Computed values

Ga$_{6}$Ag$_{2}$Ca [Immm]; r²SCAN; ΔE$_{f}$: -0.14 eV/atom
NaP$_{15}$ [P$\bar{1}$], point defect Ge$_{P}$, site 2i at 0.34 0.69 0.93; DD-RSH-CAM; (+/0) CTL above the VBM: 0.53 eV; (+/0) CTL below the CBM: 1.66 eV; (0/-) CTL above the VBM: 0.92 eV; (0/-) CTL below the CBM: 1.27 eV
V$_{2}$Te [P4/nmm]; r²SCAN+rVV10; fractional change in magnetic moment per fractional change in volume: 4.07; bulk modulus: 54.6 GPa
Sn$_{3}$AuSr$_{3}$(20$\bar{1}$) slab [C2/m], top layer Sr, then Sr$_{2}$Sn; r²SCAN; electron work function: 2.54 eV
W$_{7}$Ta [Im$\bar{3}$m]; r²SCAN; phonon energy at which the cumulative resistivity at 77 K reaches 50% of its total: 20 meV
Sn$_{2}$Co$_{3}$Ni$_{3}$Li$_{4}$O$_{16}$ [Cm]; r²SCAN+U; net magnetization: 0.11 μB/atom
CdMgSSe [Pmm2]; AM05; volume: 25.5 Å³/atom
Ni$_{3}$PdTi$_{2}$HfSb$_{4}$ [Pm]; HSE; calculated E$_{g}$: 0.00 eV
IrCuAgO$_{4}$ [Imma]; r²SCAN+U; Ag 4d electron count per atom (filled states): 9.7; DOS-weighted average of E − E$_{F}$ over occupied Ag 4d states: -2.44 eV; Cu 3d electron count per atom (filled states): 9.3; DOS-weighted average of E − E$_{F}$ over occupied Cu 3d states: -4.06 eV; Ir 5d electron count per atom (filled states): 6.5; DOS-weighted average of E − E$_{F}$ over occupied Ir 5d states: -3.96 eV
Cr$_{4}$SrBaO$_{8}$ [P$\bar{3}$1m]; r²SCAN; volume: 14.9 Å³/atom
Ag$_{4}$ScY [C2/m]; r²SCAN; K$_{0}$: 89 GPa
GaO$_{2}$H(100)/Mg$_{2}$Ge(111) interface; r²SCAN+rVV10; W$_{sep}$: 0.850 J/m2; closest atomic contact across the interface: 2.03 Å; interface dipole potential: -0.143 eV
V$_{6}$N$_{2}$O [P$\bar{3}$1m]; GGA-PBEsol; K$_{0}$: 249 GPa
CdCuAgGeSe$_{4}$ [I$\bar{4}$]; r²SCAN+rVV10; calculated E$_{g}$: 0.13 eV
AlLuC [Cmcm]; r²SCAN; DOS within ~0.2 eV of E$_{F}$: 0.109 states/eV per atom
Ba$_{2}$SiSb$_{4}$ [I$\bar{4}$2d]; HSE; calculated E$_{g}$: 0.52 eV
ZnZr$_{6}$Te$_{2}$ [P$\bar{6}$2m]; Eliashberg theory (on r²SCAN's linear response, with PBEsol's spin-orbit correction); r2SCAN electronic specific heat coefficient γ, including any spin-orbit correction: 10.57 mJ/(mol K²); anisotropic Eliashberg T$_{c}$ (r2SCAN, with any spin-orbit correction): 0.0 K; λ: 0.29; superconducting critical temperature T$_{c}$ from the isotropic Eliashberg equations: 0.0 K; r2SCAN λ⟨ω²⟩ with spin-orbit correction where applied: 88 meV²; Allen-Dynes logarithmic average frequency ω$_{ln}$ (r2SCAN, any SOC correction included): 15.6 meV
Y3CuSe2 [C2/m]; r²SCAN; absorption cross section per unit volume of a small sphere in water from 400 to 700 nm: 23 μm²/μm³; absorption cross section per unit volume of a small sphere in water from 700 to 1350 nm: 11 μm²/μm³
Ni$_{4}$PdPt$_{2}$ [R3m], no spin; BEEF-vdW (remark: doubtful: it includes the strain energy of another functional's geometry); E − E(FM start): 74.12 meV per Ni atom
Pt2PdFe9 [P4/mmm], -1.5% uniaxial strain along [001], other dimensions held; r²SCAN; net magnetization: 2.25 μB/atom
Ti$_{7}$Al$_{2}$O$_{15}$ [C2/m]; r²SCAN+DMFT at 600 K; relative DMFT spectral weight of the magnetic ions at the poorer gap edge (taken as 0 for no gap or a gap set by a wide band): 0.00 %
amorphous Si65Ca24Al11 oxynitride with 37% N; r²SCAN+rVV10 (remark: a learned potential made the glass; this method failed its lab check; its conductivities tend to be low); Allen–Feldman κ at 600 K: 1.21 W m⁻¹ K⁻¹
K$_{2}$CsI$_{3}$ [P$\bar{3}$m1]; GGA-PBEsol; Debye temperature derived from elastic moduli: 115.3 K
AlSnF5 [C2/m]; r²SCAN; rigidity modulus: 14 GPa; modulus of elasticity: 35 GPa